When tetragonal beryllium cadmium selenide (BeCdSe₂) [P-4m2, #115] is calculated with rVV10 (remark: doubtful: the cell and its end members may not have kept one structure), the enthalpy of mixing ΔH_mix from the F-43m end members BeSe and CdSe is 73.80 meV per atom.